Calculated properties

[r2SCAN meta-GGA] LiSrSF (P4/nmm, #129): cell volume V (Z = 2) = 140.0 Å³
[PBEsol+D3(BJ)] beta-gallium monoselenide (P63/mmc, #194): conventional cell volume = 185.8 Å³, number of atoms in the cell = 8
[r²SCAN+rVV10] Pb2AlTaO6 (Fm-3m, #225): cell volume = 478.9 Å³, number of atoms in the cell = 40
[r²SCAN+rVV10] Ba(OH)Br·4H2O (P-1, #2): unit cell volume = 355.5 Å³, number of atoms in the cell = 32
[MACE-MPA-0 (machine-learned potential)] La2NiAlO6 (P4/mmm, #123): cell volume (10 atoms) = 113.8 Å³, volume per atom = 11.38 Å³
[r2SCAN meta-GGA] RuBe2 (P-62m, #189): conventional cell volume = 94.77 Å³, number of atoms in the cell = 9
[r2SCAN meta-GGA] Ge3Nb3N4O6 (Amm2): unit cell volume (32 atoms) = 374.5 Å³, volume per atom = 11.70 Å³
[DFT-LDA] CoNi3GeSi3 (Pm, #6): cell volume (8 atoms) = 94.31 Å³, volume per atom = 11.79 Å³